Cu2MnIn [Fm-3m] by DFT (PBEsol) -> current weighted mean free path at 300 K 13 nm, currents spin polarisation towards the majority 72 %